DFT results

Compound	Space group	Functional	Remark	Magnetic moment per formula unit [μB]
Mo5Al22	Fdd2	DFT-r2SCAN	-	0.00
KMnSiO4	P1	DFT-r2SCAN	another spin order may be lower	4.00
RbPdPaTe3	Cmcm	r2SCAN+rVV10	-	0.00
SmNbO4	C2/c	DFT-r2SCAN	4f moments left out	0.00
Ti6Pb2O	P-3m1	DFT-r2SCAN	-	0.00
CrFeSTe	P3m1	DFT-PBEsol	-	0.06
BeTiN2	I-42d	r2SCANh	-	0.00
Co4InNi	P-6m2	r2SCAN+rVV10	another spin order may be lower	8.18
NiV3O8	P1	r2SCAN+U	-	3.0
MnPtNi2N	P4/mmm	DFT (LDA)	-	0.00
CuInXeBr4	P2/c	r2SCAN+rVV10	-	0.00
MnGe4Se2Te3	I4mm	DFT (LDA)	another spin order may be lower	4.89
Rb2MgVF6	Pmma	DFT-r2SCAN	-	0.00
CoCu3	P4/mmm	DFT-PBE	another spin order may be lower	1.65
CeRhGa3	Cmcm	DFT-r2SCAN	-	0.00
Pb2HfRuO6	C2/m	HSEsol	another spin order may be lower	2.0
Se48S7	C2	DFT-HSE06	-	0.00
VCd2Ge	P4/mmm	DFT-PBE	another spin order may be lower	2.22
Ti3NbC4	R-3m	DFT-r2SCAN	-	0.00
Ni20B6As3	Fm-3m	DFT-r2SCAN	-	0.00
Ge2SeS3	P42/nmc	r2SCAN+rVV10	-	0.00
Mn2Ga2AlIn	Amm2	BEEF-vdW	another spin order may be lower	2.91
NaIrF6	R-3m	DFT (LDA)	another spin order may be lower	1.95
CeWO4Cl	Pc	DFT-PBEsol	-	0.88